We ran DFT (r2SCAN) on La8CuSn2 [C2/m] and found that its average La Bader charge is 0.69 e, its average Cu Bader charge is -1.77 e and its average Sn Bader charge is -1.88 e.